First-principles data

HSE06 fit to orders predicts that Fe3Ni2Cs5O10 [I-42d] (transition: Néel) has a Néel temperature in the mean-field approximation from a fit to HSE06 energies of magnetic configurations of 1303 K, a Weiss temperature θ from exchange constants fitted to HSE06 spin-configuration energies of -1312 K, a spin-wave bandwidth (HSE06, total-energy mapping) of 226 meV and a magnon velocity from HSE06 energy mapping of 40.2 km/s. r²SCAN predicts that Nb2Te [C2/m] has a density of 8.33 g/cm³, a ΔE vs. competing phases of 33 meV per atom, an atomization energy per atom of 5.36 eV atom⁻¹ and a total DOS at the Fermi energy of 0.46 per eV per atom. r²SCAN predicts that a (101) slab of Rh2NdB2C [I4/mmm] (terminated by a half layer of Nd, with Rh beneath) has a work function φ of 2.91 eV. r²SCAN gives PdNa4P2S8 [P-1] an energy offset between the first and second valence bands of 0.04 eV.